{"formula": "Bi₃Pt₄CaBa₂", "sg": "P4̄m2, No. 115", "xc": "r2SCAN+rVV10", "bismuth 6p occupation number per atom": 3.7, "DOS-weighted average of E − EF over occupied Bi 6p states [eV]": -3.41}
{"formula": "SnInY₄O", "sg": "Cmcm, No. 63", "xc": "DFT-r2SCAN", "net spin moment μS from a spin-orbit calculation [μB per formula unit]": 0.77}
{"formula": "ZrAu₂Pt₂O₅", "sg": "Pm, No. 6", "xc": "DFT-r2SCAN", "heat of formation [eV/atom]": -1.3}
{"formula": "CeAsO₄F", "sg": "Pnma, No. 62", "case": "free holes", "xc": "r2SCAN + SOC", "S (300 K, doping 1e+18 cm⁻³) [uV/K]": 637, "S (300 K, doping 1e+19 cm⁻³) [uV/K]": 439, "S (300 K, doping 1e+20 cm⁻³) [uV/K]": 246, "S (300 K, doping 1e+21 cm⁻³) [uV/K]": 85}
{"formula": "Ca2PtAs2", "sg": "C2/m", "xc": "DFT-HSE06", "calculated band gap [eV]": 0.0}
{"formula": "zinc blende ZnS", "case": "interstitial Ru (Ruᵢ) diffusion, charge state +2", "xc": "RPA+ on HSE06's orbitals", "remark": "If the spin changes on the way, to 2 unpaired electrons, the barrier in r2SCAN in the smaller cell could be as low as 1.80 eV; If the spin changes on the way, to 4 unpaired electrons, the barrier in r2SCAN could be as low as 1.71 eV; If the spin changes on the way, to 4 unpaired electrons, the barrier in HSE06 could be as low as 1.87 eV; this method missed its lab check", "Em (3D) [eV]": 2.58}
{"formula": "BeKAsO₄", "sg": "I4̄, No. 82", "xc": "DFT-r2SCAN", "EFG Vzz (K) [×10²¹ V/m²]": 1.02, "ηQ(K)": 0.00, "magnitude of e²qQ/h at the K site [MHz]": 1.48, "maximum potassium nuclear quadrupole resonance (NQR) frequency [MHz]": 0.742, "EFG Vzz (Be) [×10²¹ V/m²]": 0.079, "ηQ(Be)": 0.00}
{"formula": "CuAg₄Co₃", "sg": "P2/m, No. 10", "case": "+1.5% biaxial strain in the (001) plane", "xc": "PBEsol+DMFT", "largest lasting magnetic moment of any d shell in the paramagnetic regime [Bohr magnetons]": 1.582, "largest instantaneous d-shell magnetic moment [Bohr magnetons]": 1.834}
{"formula": "Cr₁₀SrO₁₅", "sg": "Cmce, No. 64", "xc": "DFT-HSE06", "calculated band gap [eV]": 0.9}
{"formula": "Mn₂La₂Se₅", "sg": "Ima2, No. 46", "xc": "r2SCAN+rVV10 shifted to the HSE06 gap", "refractive index na at 589 nm": 2.95, "refractive index at 589 nm for light polarized along b": 3.18, "refractive index at 589 nm for light polarized along c": 3.16}
{"formula": "C₆H₃CsN₂O₆", "sg": "P1̄, No. 2", "xc": "r2SCAN + SOC", "remark": "The holes are so heavy that they may hop rather than move in bands, which the calculation assumes", "ratio of electrical conductivity to relaxation time along the highest-conductivity axis at 900 K without doping [×10¹⁸ per Ω m s]": 0.00040, "undoped σ/τ along the second-best conducting axis at 900 K [×10¹⁸ per Ω m s]": 0.00019, "undoped conductivity-to-relaxation-time ratio in the third most conductive principal direction at 900 K [×10¹⁸ per Ω m s]": 9.7e-05}
{"formula": "MgCa₃Sr", "sg": "Pm3̄m, No. 221", "case": "Eu_{Sr}, 1 in 6", "xc": "SCAN+rVV10", "remark": "doubtful: it includes the strain energy of another functional's geometry", "energy of substitution [eV]": -0.8}